## Cs3Cu2I5 (Pnma)
HSE06 hybrid DFT results
unit cell volume (Z = 4): 1808 Å³
volume per atom: 45.19 Å³

## Sr2WReO6 (Fm-3m)
SevenNet-l3i5 (machine-learned potential) results
unit cell volume: 537.8 Å³
number of atoms in the cell: 40
volume per atom: 13.45 Å³

## B2NSb (P-6m2)
optB88-vdW results
unit-cell volume: 64.77 Å³
number of formula units Z: 1
volume per atom: 16.19 Å³

## Sc5SbSe5 (C2/m)
DFT-LDA results
unit cell volume: 470.7 Å³
number of atoms in the cell: 22
volume per atom: 21.40 Å³

## TaW4Ti (Cmm2)
vdW-DF2 results
volume of the unit cell: 209.5 Å³
number of atoms in the cell: 12

## CrReB (P4/mbm)
r2SCAN meta-GGA results
unit cell volume: 125.8 Å³
number of formula units Z: 4
volume per atom: 10.48 Å³

## Ba2SrPbTe4 (P2/m)
r2SCAN meta-GGA results
cell volume V: 321.0 Å³
number of formula units Z: 1
volume per atom: 40.12 Å³

## LiCd2InS4 (P2/m)
HSE06+D3 results
unit cell volume (16 atoms): 357.9 Å³

## quartz (silicon dioxide) (P3221)
SevenNet-0 (machine-learned potential) results
conventional cell volume (Z = 3): 120.3 Å³
volume per atom: 13.37 Å³

## GeSiAs2Se2 (Pnna)
r²SCAN+rVV10 results
volume of the conventional unit cell: 603.1 Å³
number of formula units Z: 4

## LaZn3Si (I4mm)
GGA-PBEsol results
unit cell volume: 181.9 Å³
number of formula units Z: 2

## Co2Pd (Immm)
GGA-PBEsol results
unit cell volume (Z = 2): 71.65 Å³
volume per atom: 11.94 Å³

## TiNbMo3Al3 (Pmm2)
r2SCAN meta-GGA results
cell volume V: 125.7 Å³
number of atoms in the cell: 8
volume per atom: 15.72 Å³

## Mg3BeB5 (P-62m)
GGA-PBE results
volume of the conventional unit cell (9 atoms): 91.89 Å³

## Sn4S7O (R3)
GGA-PBEsol results
volume of the unit cell (hexagonal axes, 36 atoms): 703.2 Å³

## SrMg2Pt (R3m)
r2SCAN meta-GGA results
unit cell volume (hexagonal axes, Z = 3): 316.0 Å³

## TiBe2C2 (P-3m1)
r2SCAN meta-GGA results
unit cell volume: 40.65 Å³
number of formula units Z: 1

## ZrSn2Te6 (P-31m)
BEEF-vdW results
remark: doubtful: it relaxed to a cell whose proportions differ from the given one's by over 8%
cell volume V (Z = 1): 307.9 Å³

## AlGeTaO6 (P42nm)
PET-OMat-S+D3(BJ) (machine-learned potential) results
unit cell volume: 182.5 Å³
number of atoms in the cell: 18

## GdPt (Pnma)
PBE0 results
unit cell volume: 182.2 Å³
number of formula units Z: 4

## In3GaO6 (R3)
PET-OMat-S (machine-learned potential) results
unit cell volume (hexagonal axes): 372.4 Å³
number of atoms in the cell: 30

## SrCaSi (P42/mmc)
r2SCAN meta-GGA results
conventional cell volume (Z = 2): 203.8 Å³

## TiTaSiGe (Pmmm)
GGA-PBEsol results
unit-cell volume (Z = 2): 124.1 Å³

## LiAlSi2O6 (P43)
r2SCAN meta-GGA results
volume of the conventional unit cell (40 atoms): 524.4 Å³
volume per atom: 13.11 Å³

## double perovskite Sr2AlTaO6 (Fm-3m)
ωB97X results
volume of the unit cell (Z = 4): 479.1 Å³
volume per atom: 11.98 Å³

## Ta3W2Ru (Cmm2)
HSE06 hybrid DFT results
volume of the conventional unit cell (Z = 2): 197.0 Å³

## Cr2WO6 (P321)
r²SCAN+U results
unit cell volume: 278.6 Å³
number of atoms in the cell: 27
volume per atom: 10.32 Å³

## CaCoNi2 (R-3m)
r2SCAN meta-GGA results
volume of the unit cell (hexagonal axes, 36 atoms): 525.6 Å³

## TaScS2 (P-6m2)
GGA-PBE results
unit-cell volume: 80.29 Å³
number of formula units Z: 1

## Sc4N3H3 (P-3m1)
r2SCAN meta-GGA results
conventional cell volume: 208.0 Å³
number of formula units Z: 2

## MgSn2O3 (C2/m)
PET-MAD-S 1.6+D3(BJ) (machine-learned potential) results
volume of the unit cell (24 atoms): 399.4 Å³
volume per atom: 16.64 Å³

## Si5C3Ge2 (I-4m2)
GGA-PBE results
unit cell volume (20 atoms): 283.0 Å³